Simulation summary

| Formula | Space group | Case | experimental value | Theory | Remark | Result |
|---|---|---|---|---|---|---|
| Hf4Co3Ir | R-3m | - | - | r2SCAN + SOC | - | magnetocrystalline anisotropy energy per unit volume 0.23 MJ/m³; magnetic anisotropy energy (MAE) 0.063 meV per magnetic atom; magnetic hardness parameter κ 1.62; theoretical limit of the magnetic energy product (BH)_max 22 kJ/m³; spin part of the magnetisation 0.33 T |
| cubic hafnium pyrovanadate | Pa-3 | substitutional fluorine on the oxygen site (F(O)), site 24d at 0.06 0.7 0.41, in the growth that favours it most | - | r2SCAN with HSE06 band edges | further charges may be stable | formation energy in the +1 charge state with the Fermi level at the valence band maximum -2.36 eV; formation energy in the 0 charge state with the Fermi level at the valence band maximum 0.81 eV; formation energy in the -1 charge state with the Fermi level at the valence band maximum 5.88 eV |
| Ga3 Ge2 Mn1 Sc3 | P-62m | neutral missing manganese atom (VMn), Mn-rich | - | r2SCAN | - | unrelaxed formation energy E_f 0.99 eV; change in net magnetic moment 3.6 μB |
| SrPdZnGe2 | I-4m2 | - | - | r2SCAN | - | electric field gradient (EFG) V_zz at germanium nuclei 5.73 ×10²¹ V/m²; electric field gradient asymmetry η at the germanium nucleus 0.06; Ge quadrupolar coupling constant C_Q (absolute value) 27.1 MHz; highest NQR transition frequency for Ge 4.52 MHz |
| Te2Br | Cm | - | - | r2SCAN+rVV10 | - | [10−1] hole mass 1.2 m_0; hole mass m_h (⊥ to that direction) 0.46 m_0 |
| Rb3LaTe2O9 | P63/mmc | - | - | r2SCAN | - | mean Rb Bader volume 24.0 Å3; mean La Bader volume 18.5 Å3; mean Te Bader volume 8.9 Å3; mean O Bader volume 15.5 Å3 |
| SrCu6Sn2 | P4/mmm | - | - | r2SCAN | - | enthalpy of formation -0.11 eV per atom |
| F6 Ga1 In1 Mg1 | P312 | mobile holes (h⁺) | - | HSE06 + SOC | - | maximum power factor per unit relaxation time (PF/τ) at room temperature 9.8 ×10¹⁰ W/(m K² s); maximum power factor per unit relaxation time (PF/τ) at 600 K 22 ×10¹⁰ W/(m K² s); maximum power factor per unit relaxation time (PF/τ) at 900 K 28 ×10¹⁰ W/(m K² s) |
| As1 Na1 Ni1 O4 | R-3 | - | - | r2SCAN+U | - | F_vib including zero-point energy at 50 K 67 meV/atom; F_vib including zero-point energy at 100 K 65 meV/atom; F_vib including zero-point energy at 200 K 54 meV/atom; F_vib including zero-point energy at 298 K 35 meV/atom; F_vib including zero-point energy at 600 K -58 meV/atom; F_vib including zero-point energy at 1000 K -237 meV/atom |
| Ga1 O6 Sc3 | R-3 | - | - | r2SCAN shifted to the HSE06 gap | - | index of refraction at 589 nm for light polarized perpendicular to the c-axis 1.99; n (E ∥ c, λ = 589 nm) 1.98 |
| film of cubic BP(110) on cubic Ge(110) | - | - | - | r2SCAN+rVV10 | - | separation work 2.12 J m⁻²; shortest interfacial contact distance 2.05 Å; interfacial dipole 0.682 eV |
| Cl5 Cu1 Fr2 | P4/mmm | - | - | v2-sregTM | - | net spin moment 0.09 μB/atom |
| Al1 H1 Si1 Sr1 | P3m1 | - | - | r2SCAN | signs depend on the cell's orientation | purely electronic Pockels coefficient r33 -10.4 pm/V; purely electronic Pockels coefficient r51 -1.54 pm/V; purely electronic Pockels coefficient r22 -0.39 pm/V; purely electronic Pockels coefficient r13 -1.24 pm/V |
| La1 Mg2 Ni1 | Cmcm | - | - | PBEsol+DMFT | - | long-time d-shell moment in the paramagnet (maximum over sites) 0.028 μB; maximum equal-time d-shell moment 0.926 μB; mass enhancement factor 1.076 |
| Cl4 In1 K1 Zn1 | P21/m | - | - | r2SCAN+rVV10 | - | enthalpy of formation -1.57 eV per atom |
| RbNa2CeCl6 | R3 | - | - | r2SCAN+U | - | minimum sodium–chlorine bond distance d_min 2.74 Å; minimum cerium–chlorine bond distance d_min 2.78 Å; minimum rubidium–chlorine bond distance d_min 3.19 Å |
| Cl6 In2 Pa1 | P21/c | - | - | r2SCAN+rVV10 | - | electric field gradient (EFG) V_zz at indium nuclei -1.34 ×10²¹ V/m²; electric field gradient asymmetry η at the indium nucleus 0.45; In quadrupolar coupling constant C_Q (absolute value) 25.0 MHz; highest NQR transition frequency for In 4.10 MHz |
| Cd1 Mg4 O6 Zn1 | C2 | +2% uniaxial strain along [010] | - | PBEsol | - | calculated bandgap energy 1.94 eV |
| Ni7 Pd5 | Cmmm | - | - | PBEsol | - | B_0 212 GPa |
| akimotoite (magnesium metasilicate) | R-3 | +6.75% shear strain between [11-20] and [0001] | - | MACE-MPA-0 (machine-learned potential) | - | wavenumber of the lowest-lying optical phonon at the Brillouin zone centre (negative if imaginary) 249.0 cm-1 |
| La2N2Se | C2/c | (101) surface, ending in La over N2Se | - | r2SCAN | - | direction-averaged surface stress (tensile positive) 1.8 N/m |
| rock salt-structured CaO(110)/RuAl(110) interface | - | - | - | r2SCAN+rVV10 | - | separation between the metal and substrate slabs 2.32 Å |
| Al4 Co1 Cu2 | R-3m | - | - | PBEsol | - | net spin moment 0.09 μB/atom |
| Cu1 Pb1 Se3 Tb1 | Pnma | - | Cu1 Pb1 Se3 Tb1 (orthorhombic): density = 7.651 g/cm³ (calculated from X-ray cell) | r2SCAN | - | density 7.55 g cm⁻³; decomposition energy (negative if stable) -11 meV/atom |